Computed values

compound  space group  theory  energy of formation [eV per atom]
tetragonal Sc2NiGe2  P4/mbm, no. 127  DFT (r2SCAN)  -0.77